DFT results

1. TaSSe (space group P3m1): PBE+D3(BJ) conventional cell volume 59.17 Å³, number of formula units Z 1
2. W2PbBaO8 (space group I-4m2): r²SCAN conventional cell volume (24 atoms) 439.7 Å³, volume per atom 18.32 Å³
3. W2Ho3B10 (space group P2/m): PBE conventional cell volume 163.7 Å³, number of atoms in the cell 15, volume per atom 10.91 Å³
4. SnO2 (space group Fddd): PET-OMAD-S+D3(BJ) (machine-learned potential) conventional cell volume (Z = 16) 1075 Å³